DFT results

| compound | space group | case | functional | result |
|---|---|---|---|---|
| Au2Ge | Fm-3m | on the lattice of Au2Si | PBEsol | B_0 169 GPa |
| monoclinic AgCdInPo3 | Cm | - | r2SCAN+rVV10 | lowest formation energy of an A_B + B_A antisite defect pair 0.07 eV |